First-principles data

Formula	Symmetry	Theory	Magnetization M [μ_B/atom]
Ba3CaMoO7	Cmcm	r²SCAN	0.00